First-principles data

Task: estimate the r2SCAN shifted to the HSE06 gap result for Ta2Pd3S8 (Pbam, #55).
Answer: long-wavelength refractive index 3.26, ε_inf 10.6, 589 nm refractive index 3.95, static electronic birefringence 0.201, birefringence at 589 nm 0.220 and energy at which direct absorption first reaches 1 per micrometre 1.64 eV